DFT results

We ran PBEsol on cubic HfPd2Li (Fm-3m) and found that its lowest optical phonon at the zone centre (negative if imaginary) is 123.8 cm⁻¹, its mean linear thermal expansion coefficient at 300 K is 9.549 10⁻⁶/K, its mean Grüneisen parameter at 300 K is 1.519, its heat capacity at constant pressure at 300 K is 95.04 J/(mol K) and its entropy at 298.15 K is 150.44 J/(mol K).